Simulation summary

RuMo2Si (space group Immm) / r²SCAN / average imaginary part of the interband relative permittivity (800–2500 nm): 20
YAl2 (yttrium dialuminide) (space group P63/mmc) / r²SCAN / average imaginary part of the interband relative permittivity (800–2500 nm): 39